DFT results

Calculations on YSi2 in P6/mmm (on the lattice of YGa2) with PBEsol yield a resistivity times mean free path, ρλ (in the basal plane) of 6.873 10⁻¹⁶ Ω m² and a resistivity times mean free path, ρλ (along c) of 13.04 10⁻¹⁶ Ω m². Calculations on a (11-20)-oriented NiAs-type ZrTe surface (7.5 Å film) with PBE yield a work function of 3.80 eV. With PBEsol+DMFT at 600 K with a fixed double counting, we obtain for Ca6Ni23 in Fm-3m, no. 225 (double counting: fixed, kelvin: 600) a magnetic ions' share of the states at the poorer edge of the gap by DMFT, taken as 0 if there is no gap or a wide band sets it of 0.0 %. Calculations on Ti3SiC2 in P63/mmc with PBEsol+Gutzwiller yield a mass enhancement by the Gutzwiller approximation of 1.06 and a root-mean-square local moment along one axis by the Gutzwiller approximation, on the most magnetic site of 1.53 μB. With r2SCAN, we obtain for OsIrB2 in P-6m2, no. 187 an energy of formation of -0.23 eV/atom. Measurements on Li3PO4 (phase not stated) find a formation enthalpy of -2095.8 kJ/mol (298.15 K). Calculations on Li3PO4 in Pnma, no. 62 with r2SCAN yield an energy of formation of -2.58 eV/atom. Calculations on Rh2GaPb in P6_3/mmc, no. 194 with r2SCAN yield a shear modulus of 51 GPa and a Young's modulus of 136 GPa. With PBEsol, we obtain for KRuP in P4/nmm, no. 129 a phonon-limited resistivity at 300 K of 25.7 μΩ cm.